At the DFT-HSE06 level, a Zr_Hf-C_O pair in monoclinic HfO2 shows a pairing energy for Fermi energy at mid-gap (positive means attraction) of 0.06 eV, a pairing energy for Fermi energy at the conduction band edge (positive means attraction) of 0.00 eV and a pairing energy for neutral defects (positive means attraction) of 0.08 eV.

At the r2SCAN + SOC level, stannite-type Cu2CdSnTe4 (remark: The undoped crystal's own electrons and holes change the coefficient by 10 μV/K or more up to 10¹⁹ per cm³ at 300 K, up to 10²⁰ at 600 K and up to 10²⁰ at 900 K, and the second set's often at heavier doping and lower temperature too. Those values, of which some even have their sign reversed, hang on the gap, and on giving electrons and holes the same relaxation time. r2SCAN usually makes a gap too narrow. HSE06 gives these bands a gap of 0.51 eV) shows a Seebeck coefficient at zero doping and 900 K with 1/τ(E) ∝ DOS(E) of -78 μV K⁻¹.

At the DFT-HSE06 level, Cd3Se2S (space group Cc) shows a calculated minimum direct energy gap of 1.69 eV and a calculated fundamental gap including spin–orbit effects of 1.61 eV.

According to r2SCAN+rVV10, SiCN0.381 glass (2.716 g/cc) (remark: a learned potential made the glass; this method failed its lab check; its conductivities tend to be low) has an Allen–Feldman thermal conductivity κ_AF at 300 K of 1.28 W m⁻¹ K⁻¹ and a thermal diffusivity coefficient at 300 K of 0.630 mm²/s.

According to DFT-HSE06, Hf2Ni3Sn2 (space group R3m) has a calculated energy band gap of 0.00 eV.

According to DFT-r2SCAN, ZnP2S6 (space group C2/c) has a Zn-site V_zz of -2.71 ×10²¹ V/m², an EFG asymmetry (Zn) of 0.23, a Zn quadrupolar coupling constant C_Q (absolute value) of 7.98 MHz, a highest pure quadrupole resonance frequency of zinc of 2.37 MHz, a P-site V_zz of -3.84 ×10²¹ V/m² and an EFG asymmetry (P) of 0.76.

According to DFT-r2SCAN, Cr3Rh3Ir2 (space group Immm) has a net magnetization of 0.24 μB/atom.

At the DFT-r2SCAN level, strontium fluorapatite (Sr5(PO4)3F) shows a nearest-neighbour P–O distance of 1.54 angstrom, a nearest-neighbour Sr–F distance of 2.41 angstrom and a nearest-neighbour Sr–O distance of 2.50 angstrom.